With r2SCAN, we obtain for MgCdGe2P3As [P1] (+3% uniaxial strain along [010]) a static permittivity of 12.5.

Calculations on bixbyite In2O3 with B3LYP yield a static permittivity of 11.1.

Calculations on AlSc2K3Sb3H3 [R3] (using the Rb3Sc2AlSb3H3 cell parameters) with r2SCAN yield a static permittivity of 11.1.

With r2SCAN and r2SCAN+rVV10, we obtain for ordered W0.5Mo0.5S2 [P-3m1] a static permittivity of 11.2.